TaMo₂ [I4/mmm] was studied in r2SCAN+rVV10, where its net magnetic moment equals 0.00 μB/atom.
Within DFT-HSE06, LiZnInN₂ [I2₁2₁2₁] is found to have a net magnetic moment of 0.00 μB/atom.
Fe6SiGe [P-4m2] (2 + 2 superlattice) was studied in DFT (LDA), where its net magnetic moment equals 1.42 μB/atom.
Ni2ZrSi [P63/mmc] was studied in DFT-r2SCAN, where its net magnetic moment equals 0.06 μB/atom.